Crystal & Symmetry & Method & Remark & Result \\
\hline
Ni$_3$Sn & Fm$\bar{3}$m, cubic & MACE-MPA-0 (machine-learned potential) & - & unit cell volume 208.0 Å³; number of formula units Z 4 \\
FePt2Ni & P4/mmm & DFT-r2SCAN & not the ground state & unit cell volume 54.11 Å³; number of formula units Z 1 \\
EuSnN$_2$ & P3m1, trigonal & DFT-PBE & - & unit cell volume (4 atoms) 73.50 Å³ \\
HfMoC$_2$ & P4/mmm, tetragonal & MACE-MPA-0 (machine-learned potential) & - & unit cell volume (4 atoms) 45.61 Å³ \\
Se$_3$MoO$_{12}$ & P4, tetragonal & DFT-PBEsol & - & unit cell volume (16 atoms) 215.5 Å³; volume per atom 13.47 Å³ \\
CaGaP$_2$O$_8$ & C2/m, monoclinic & MACE-MPA-0 (machine-learned potential) & - & unit cell volume (Z = 2) 303.8 Å³ \\
Mg$_2$PdAuAl & C2/c, monoclinic & DFT-PBEsol & - & unit cell volume 357.4 Å³; number of formula units Z 4 \\
Sn2GeTe3 & P-3m1 & DFT-PBE & - & unit cell volume 185.4 Å³; number of atoms in the cell 6 \\
HoAu2 & I4/mmm & optB86b-vdW & - & unit cell volume 122.0 Å³; number of atoms in the cell 6 \\
CsNaHgO$_2$ & I4mm, tetragonal & DFT-PBEsol & - & unit cell volume 235.3 Å³; number of formula units Z 2 \\
Li5CoOF5 & Cmmm & PBE+U & - & unit cell volume 421.4 Å³; number of atoms in the cell 48 \\
In$_5$Sn$_3$ & P4/mmm, tetragonal & DFT-PBEsol & - & unit cell volume (Z = 1) 207.1 Å³ \\